1. YZr2Ir2In3 in Amm2: DFT (r2SCAN) mean imaginary part of the interband dielectric function from 800 to 2500 nm 41
2. Y2ZnSnGe in Pmmn: DFT (r2SCAN) mean imaginary part of the interband dielectric function from 800 to 2500 nm 23
3. ThCoSi3 in I4mm: DFT (r2SCAN) mean imaginary part of the interband dielectric function from 800 to 2500 nm 31
4. Ca2Pd7ZnP3 in I-4m2: DFT (r2SCAN) mean imaginary part of the interband dielectric function from 800 to 2500 nm 39
5. CeIrSi3 in I4mm: DFT (r2SCAN) mean imaginary part of the interband dielectric function from 800 to 2500 nm 33
6. Sc2Pd9Pt in P4/mmm: DFT (r2SCAN) mean imaginary part of the interband dielectric function from 800 to 2500 nm 47
7. La2Mn3Cu9P7 in P-6: DFT (r2SCAN) mean imaginary part of the interband dielectric function from 800 to 2500 nm 15
8. SrPd6Pt6 in Immm: DFT (r2SCAN) mean imaginary part of the interband dielectric function from 800 to 2500 nm 61